Computed values

When the Ru₂B₃ (101̄2)/Al₅C₃N (0001) interface is calculated with r2SCAN+rVV10, the closest atomic contact across the interface is 1.50 Å and the interface dipole potential is 1.74 eV. We ran r2SCAN meta-GGA on rhombohedral CsRb₂Ag₃Bi₂(0001) surface (space group R3̄m, rhombohedral) and found that its γ_surf is 0.20 J/m². When trigonal Hf₁₀Ga₆N (space group P3̄1m, trigonal) is calculated with HSE06 hybrid DFT (remark: doubtful: it includes the strain energy of another functional's geometry), the enthalpy of formation is -0.70 eV/atom. When a-TaBaOx (Ta:Ba = 84:16) is calculated with r2SCAN+rVV10 (remark: a learned potential made the glass; this method failed its lab check; its conductivities tend to be low), the κ at 300 K in the Allen-Feldman model is 0.583 W/(m·K) and the thermal diffusivity coefficient at 300 K is 0.282 mm²/s. When tetragonal CoNi₂In (space group I4̄m2, tetragonal) is calculated with r2SCAN meta-GGA, the total magnetic moment per atom is 0.62 Bohr magnetons per atom. When NaOsF8 (space group P4/nmm) is calculated with r2SCAN meta-GGA, the energy above the ground-state hull is 0.0 meV atom⁻¹, the cohesive energy is 3.61 eV/atom, the density ρ is 4.99 g/cc and the formation enthalpy with spin-orbit coupling is -1.990 eV/atom. We ran r2SCAN+rVV10 with HSE06 band edges on KNiF₃ (100)/cubic ZnS (100) and found that its valence band offset E_v(film) − E_v(substrate) is -1.25 eV and its conduction band offset E_c(film) − E_c(substrate) is 1.59 eV. When tetragonal Ta₄FeCo (space group I422, tetragonal) is calculated with EAM (force field), the modulus of rigidity (Hill average) is 49.67 GPa, the isotropic Young's modulus in the Voigt–Reuss–Hill (VRH) scheme is 134.7 GPa, the c11 is 223.6 GPa, the c12 is 169.7 GPa, the c13 is 114.1 GPa and the c33 is 188.8 GPa.